Simulation summary

Formula  Space group  Case  Functional  Surface energy [J/m²]
WMo2Re  Fm-3m  (211) slab  r²SCAN  3.24